Formula & Space group & Case & Method & Median free path (heat carriers) [nm] & Median speed (heat carriers) [km/s] & Median lifetime (heat carriers) [ps] \\
\hline
BaSn(BO3)2 & R-3 & at 300 K & DFT-r2SCAN & 27 & 2.6 & 10 \\
orthorhombic LuFeO$_3$ & - & T = 300 K & r2SCAN+U & 44 & 2.9 & 13 \\
FeGa & R$\bar{3}$m & T = 300 K & DFT-r2SCAN & 30 & 2.6 & 7.6 \\
Zn2OS & I-42d & at 300 K & DFT-r2SCAN & 180 & 3.0 & 55 \\